HgAs2 (P-3m1) by r2SCAN+rVV10 → vibrational entropy at 50 K 52.8 J/(mol K), vibrational entropy at 100 K 86.4 J/(mol K), vibrational entropy at 200 K 130.2 J/(mol K), vibrational entropy at 298 K 158.4 J/(mol K), vibrational entropy at 600 K 209.4 J/(mol K), vibrational entropy at 1000 K 247.5 J/(mol K)
amorphous La37Sc24Ti23Zr16 oxide by r2SCAN+rVV10 (remark: a learned potential made the glass) → lattice vibrational entropy at 300 K 2.47 k_B per atom, zero-point energy (ZPE) 63.8 meV atom⁻¹
rhombohedral V3Si2C2N3 (R3m, rhombohedral) by PBEsol+DMFT → electronic specific-heat coefficient γ 27.84 mJ/(mol K²)
monoclinic Cu2Sr3Ba (C2/m, monoclinic) by r2SCAN+rVV10 → E_hull 25 meV atom⁻¹, cohesive energy (E_coh) 2.73 eV per atom, Fermi-level density of states 0.65 per eV per atom, band value of the electronic specific heat coefficient 9.18 mJ/(mol K²), D_calc 3.71 g cm⁻³
monoclinic GaCuTeSe (Cc, monoclinic) by r2SCAN → mean coefficient of linear thermal expansion at T = 300 K 9.484 ppm/K, Grüneisen parameter at 300 K 1.077, molar heat capacity at constant pressure and 300 K 96.20 J/(mol K), entropy (298.15 K) 152.80 J/(mol K)
orthorhombic GaCu2CaSi (Imm2, orthorhombic) by r2SCAN → E_hull 60 meV atom⁻¹, cohesive energy (E_coh) 3.81 eV per atom, Fermi-level density of states 0.35 per eV per atom, band value of the electronic specific heat coefficient 4.10 mJ/(mol K²), D_calc 5.23 g cm⁻³
cubic CuPtRuTa (F-43m, cubic) by r2SCAN → E_hull 72 meV atom⁻¹, cohesive energy (E_coh) 6.35 eV per atom, Fermi-level density of states 0.13 per eV per atom, band value of the electronic specific heat coefficient 1.20 mJ/(mol K²), D_calc 15.42 g cm⁻³, E_form (SOC) -0.391 eV per atom
double perovskite OsBa2LiO6 by r2SCAN → E_hull 0.0 meV atom⁻¹, cohesive energy (E_coh) 5.34 eV per atom, Fermi-level density of states 0.37 per eV per atom, band value of the electronic specific heat coefficient 8.6 mJ/(mol K²), D_calc 7.10 g cm⁻³, E_form (SOC) -2.259 eV per atom
melt-quenched amorphous 80.2HfO2–19.8Nb2O5 (mol%) by r2SCAN+rVV10 (remark: a learned potential made the glass) → lattice vibrational entropy at 300 K 2.39 k_B per atom, zero-point energy (ZPE) 69.4 meV atom⁻¹
triclinic As2Se3 (P-1, triclinic) by r2SCAN+rVV10 → constant-volume heat capacity (Cv, 50 K) 51.5 J/(mol K), constant-volume heat capacity (Cv, 100 K) 85.5 J/(mol K), constant-volume heat capacity (Cv, 200 K) 111.0 J/(mol K), constant-volume heat capacity (Cv, 298 K) 118.0 J/(mol K), constant-volume heat capacity (Cv, 600 K) 123.0 J/(mol K), constant-volume heat capacity (Cv, 1000 K) 124.0 J/(mol K) [experimental value: As2Se3 (monoclinic, P21/c): heat capacity 121.4 J/(mol K) (298.15 K)]
tetragonal Mo2W (P4/nmm, tetragonal) by PBEsol+DMFT → electronic specific-heat coefficient γ 4.254 mJ/(mol K²)
tetragonal Ga5As4Sb (I-4m2, tetragonal) by r2SCAN → mean coefficient of linear thermal expansion at T = 300 K 5.927 ppm/K, Grüneisen parameter at 300 K 0.745, molar heat capacity at constant pressure and 300 K 234.1 J/(mol K), entropy (298.15 K) 340.2 J/(mol K)
InNbTeO5(TeO3) (Pca21) by r2SCAN → constant-volume heat capacity (Cv, 50 K) 43 J/(mol K), constant-volume heat capacity (Cv, 100 K) 106 J/(mol K), constant-volume heat capacity (Cv, 200 K) 187 J/(mol K), constant-volume heat capacity (Cv, 298 K) 230 J/(mol K), constant-volume heat capacity (Cv, 600 K) 277 J/(mol K), constant-volume heat capacity (Cv, 1000 K) 290 J/(mol K)
monoclinic Pd5P2 (C2/c, monoclinic) by r2SCAN → E_hull 16 meV atom⁻¹, cohesive energy (E_coh) 4.39 eV per atom, Fermi-level density of states 0.28 per eV per atom, band value of the electronic specific heat coefficient 4.62 mJ/(mol K²), D_calc 9.46 g cm⁻³
YScAu2Si2 (P3m1) by r2SCAN → E_hull 12 meV atom⁻¹, cohesive energy (E_coh) 4.90 eV per atom, Fermi-level density of states 0.22 per eV per atom, band value of the electronic specific heat coefficient 3.06 mJ/(mol K²), D_calc 8.49 g cm⁻³, E_form (SOC) -0.879 eV per atom
SrMnGa2O6 (C2/c) by PET-OMat, harmonic, at constant volume, on a structure that the potential relaxed and DFT didn't → harmonic heat capacity at 298 K by a learned potential 192 J/(mol K)
cubic MoSi (Pm-3m, cubic) by PBEsol+DMFT → electronic specific-heat coefficient γ 8.082 mJ/(mol K²)
tetragonal V2YGe2 (I4/mmm, tetragonal) by r2SCAN → E_hull 15 meV atom⁻¹, cohesive energy (E_coh) 4.87 eV per atom, Fermi-level density of states 0.42 per eV per atom, band value of the electronic specific heat coefficient 4.90 mJ/(mol K²), D_calc 6.35 g cm⁻³
cubic Ni6Y3Ge2 (Im-3m, cubic) by r2SCAN → E_hull 36 meV atom⁻¹, cohesive energy (E_coh) 4.93 eV per atom, Fermi-level density of states 0.30 per eV per atom, band value of the electronic specific heat coefficient 7.8 mJ/(mol K²), D_calc 7.42 g cm⁻³
monoclinic Zn4La5 (C2/m, monoclinic) by r2SCAN → E_hull 67 meV atom⁻¹, cohesive energy (E_coh) 3.07 eV per atom, Fermi-level density of states 0.89 per eV per atom, band value of the electronic specific heat coefficient 18.81 mJ/(mol K²), D_calc 6.11 g cm⁻³
tetragonal Al3Rh2 (I4/mmm, tetragonal) by PBEsol+DMFT → electronic specific-heat coefficient γ 7.155 mJ/(mol K²)
orthorhombic Ga4Zn2Ba3 (Cmmm, orthorhombic) by a learned potential, harmonic, on a structure that the potential relaxed and DFT didn't → first phononic band gap edge ratio from a machine-learned interatomic potential (upper/lower, 1 when there is no gap) 1, zero-point energy from a machine-learned potential 18.2 meV atom⁻¹, vibrational entropy at 298 K from a machine-learning potential 415.8 J/(mol K)
hexagonal Ni3Hf3Ge2Si (P-62m, hexagonal) by PBEsol+DMFT → electronic specific-heat coefficient γ 11.538 mJ/(mol K²)
KInBr3 (P-3) by r2SCAN+rVV10 → vibrational entropy at 50 K 54.0 J/(mol K), vibrational entropy at 100 K 115.5 J/(mol K), vibrational entropy at 200 K 193.0 J/(mol K), vibrational entropy at 298 K 241.0 J/(mol K), vibrational entropy at 600 K 327.0 J/(mol K), vibrational entropy at 1000 K 390.5 J/(mol K)
HfZrAsP (P-6m2) by r2SCAN → E_hull 0.0 meV atom⁻¹, cohesive energy (E_coh) 6.00 eV per atom, Fermi-level density of states 0.25 per eV per atom, band value of the electronic specific heat coefficient 2.36 mJ/(mol K²), D_calc 8.17 g cm⁻³, E_form (SOC) -1.428 eV per atom
melt-quenched amorphous 89HfO2–4.7Ta2O5–6.3SiO2 (mol%) by r2SCAN+rVV10 (remark: a learned potential made the glass) → lattice vibrational entropy at 300 K 2.41 k_B per atom, zero-point energy (ZPE) 70.0 meV atom⁻¹
rhombohedral Mo2Nb3Ta2 (R-3m, rhombohedral) by r2SCAN → E_hull 11 meV atom⁻¹, cohesive energy (E_coh) 6.74 eV per atom, Fermi-level density of states 0.94 per eV per atom, band value of the electronic specific heat coefficient 15.47 mJ/(mol K²), D_calc 11.46 g cm⁻³, E_form (SOC) -0.107 eV per atom
monoclinic AuRh3La6 (P21/m, monoclinic) by r2SCAN → E_hull 10 meV atom⁻¹, cohesive energy (E_coh) 5.04 eV per atom, Fermi-level density of states 0.57 per eV per atom, band value of the electronic specific heat coefficient 13.4 mJ/(mol K²), D_calc 7.49 g cm⁻³, E_form (SOC) -0.707 eV per atom
triclinic RuP3O9 (P-1, triclinic) by r2SCAN → constant-volume heat capacity (Cv, 50 K) 26 J/(mol K), constant-volume heat capacity (Cv, 100 K) 73 J/(mol K), constant-volume heat capacity (Cv, 200 K) 147 J/(mol K), constant-volume heat capacity (Cv, 298 K) 198 J/(mol K), constant-volume heat capacity (Cv, 600 K) 273 J/(mol K), constant-volume heat capacity (Cv, 1000 K) 303 J/(mol K)
orthorhombic CoWB (Pnma, orthorhombic) by r2SCAN → E_hull 0.0 meV atom⁻¹, cohesive energy (E_coh) 6.67 eV per atom, Fermi-level density of states 0.20 per eV per atom, band value of the electronic specific heat coefficient 1.38 mJ/(mol K²), D_calc 13.92 g cm⁻³, E_form (SOC) -0.358 eV per atom [experimental value: density 13.69 g/cm³]
hexagonal In3AgRh2La3 (P-62m, hexagonal) by r2SCAN → E_hull 18 meV atom⁻¹, cohesive energy (E_coh) 4.35 eV per atom, Fermi-level density of states 0.67 per eV per atom, band value of the electronic specific heat coefficient 14.13 mJ/(mol K²), D_calc 8.27 g cm⁻³
rhombohedral NiCo3AgNb (R3m, rhombohedral), +1.5% (0001) biaxial strain by PBEsol+DMFT → electronic specific-heat coefficient γ 42.438 mJ/(mol K²)